Calculated properties

CsK2Pb2Br7 [Imm2]
functional: r2SCAN+rVV10
6p orbital population per Pb atom (occupied states): 1.4
4p orbital population per Br atom (occupied states): 5.6
VBM-referenced center of mass of the occupied Br 4p partial DOS: -1.72 eV

CaIrSn3 [I4mm]
functional: r2SCAN
5d orbital population per Ir atom (occupied states): 8.3
occupied Ir 5d band center relative to the Fermi level: -2.75 eV
5s orbital population per Sn atom (occupied states): 1.5
occupied Sn 5s band center relative to the Fermi level: -7.37 eV
5p orbital population per Sn atom (occupied states): 2.8
occupied Sn 5p band center relative to the Fermi level: -3.14 eV

U2Ta3Ge4 [Pnma]
functional: r2SCAN
4s orbital population per Ge atom (occupied states): 1.2
occupied Ge 4s band center relative to the Fermi level: -9.17 eV
4p orbital population per Ge atom (occupied states): 2.7
occupied Ge 4p band center relative to the Fermi level: -3.28 eV

HfTiMnFe [P4mm]
functional: r2SCAN
3d orbital population per Fe atom (occupied states): 6.9
occupied Fe 3d band center relative to the Fermi level: -1.97 eV

Pd2ZnIn [P4/mmm]
functional: r2SCAN
4d orbital population per Pd atom (occupied states): 9.5
occupied Pd 4d band center relative to the Fermi level: -3.31 eV
3d orbital population per Zn atom (occupied states): 10
occupied Zn 3d band center relative to the Fermi level: -7.52 eV
5s orbital population per In atom (occupied states): 1.1
occupied In 5s band center relative to the Fermi level: -6.78 eV

KTl3Sb2Se6 [C2/m]
functional: r2SCAN+rVV10
3p orbital population per K atom (occupied states): 6.0
VBM-referenced center of mass of the occupied K 3p partial DOS: -14.12 eV
6s orbital population per Tl atom (occupied states): 1.7
VBM-referenced center of mass of the occupied Tl 6s partial DOS: -5.38 eV
6p orbital population per Tl atom (occupied states): 1.2
5s orbital population per Sb atom (occupied states): 1.9

epsilon-silver vanadium oxide
functional: r2SCAN
4d orbital population per Ag atom (occupied states): 9.8
VBM-referenced center of mass of the occupied Ag 4d partial DOS: -1.45 eV
3d orbital population per V atom (occupied states): 2.9
VBM-referenced center of mass of the occupied V 3d partial DOS: -4.21 eV
2p orbital population per O atom (occupied states): 4.8
VBM-referenced center of mass of the occupied O 2p partial DOS: -3.43 eV

Pt2PdGa [Fmmm]
functional: r2SCAN
5d orbital population per Pt atom (occupied states): 9.0
occupied Pt 5d band center relative to the Fermi level: -3.12 eV
4d orbital population per Pd atom (occupied states): 9.2
occupied Pd 4d band center relative to the Fermi level: -2.98 eV
4s orbital population per Ga atom (occupied states): 1.2
occupied Ga 4s band center relative to the Fermi level: -7.03 eV

ScNiRu2Ga4 [R-3m]
functional: r2SCAN
3d orbital population per Sc atom (occupied states): 1.9
occupied Sc 3d band center relative to the Fermi level: -2.24 eV
3d orbital population per Ni atom (occupied states): 8.9
occupied Ni 3d band center relative to the Fermi level: -2.37 eV
4d orbital population per Ru atom (occupied states): 7.5
occupied Ru 4d band center relative to the Fermi level: -2.41 eV

C32H26O2 [P-1]
functional: r2SCAN+rVV10
2p orbital population per C atom (occupied states): 2.8
VBM-referenced center of mass of the occupied C 2p partial DOS: -5.49 eV
1s orbital population per H atom (occupied states): 0.7
VBM-referenced center of mass of the occupied H 1s partial DOS: -6.42 eV
2p orbital population per O atom (occupied states): 4.1
VBM-referenced center of mass of the occupied O 2p partial DOS: -5.40 eV

C18H14N2O5 [Cmc21]
functional: r2SCAN+rVV10
2p orbital population per C atom (occupied states): 2.7
VBM-referenced center of mass of the occupied C 2p partial DOS: -4.79 eV
1s orbital population per H atom (occupied states): 0.7
VBM-referenced center of mass of the occupied H 1s partial DOS: -5.25 eV
2p orbital population per O atom (occupied states): 4.4
VBM-referenced center of mass of the occupied O 2p partial DOS: -3.96 eV

YCu2Ga [P63/mmc]
functional: r2SCAN
4d orbital population per Y atom (occupied states): 2.2
occupied Y 4d band center relative to the Fermi level: -2.38 eV
3d orbital population per Cu atom (occupied states): 9.7
occupied Cu 3d band center relative to the Fermi level: -3.38 eV
4s orbital population per Ga atom (occupied states): 1.2
occupied Ga 4s band center relative to the Fermi level: -6.92 eV

La3MgN [Pmmm]
functional: r2SCAN+rVV10
5d orbital population per La atom (occupied states): 2.1
occupied La 5d band center relative to the Fermi level: -1.35 eV
4f orbital population per La atom (occupied states): 0.1
occupied La 4f band center relative to the Fermi level: -1.64 eV
2p orbital population per N atom (occupied states): 3.9
occupied N 2p band center relative to the Fermi level: -3.13 eV

RbNa2Sn2I7 [Imm2]
functional: r2SCAN+rVV10
4p orbital population per Rb atom (occupied states): 6.0
VBM-referenced center of mass of the occupied Rb 4p partial DOS: -11.69 eV
5s orbital population per Sn atom (occupied states): 1.9
VBM-referenced center of mass of the occupied Sn 5s partial DOS: -6.14 eV
5p orbital population per Sn atom (occupied states): 1.8
5p orbital population per I atom (occupied states): 5.4

LiYbFeF6 [P-1]
functional: r2SCAN+U
2p orbital population per F atom (occupied states): 5.7
VBM-referenced center of mass of the occupied F 2p partial DOS: -5.34 eV

Mg5Ni6Ge [Immm]
functional: r2SCAN
3d orbital population per Ni atom (occupied states): 9.1
occupied Ni 3d band center relative to the Fermi level: -1.79 eV
4s orbital population per Ge atom (occupied states): 1.5
occupied Ge 4s band center relative to the Fermi level: -9.71 eV
4p orbital population per Ge atom (occupied states): 3.6
occupied Ge 4p band center relative to the Fermi level: -4.31 eV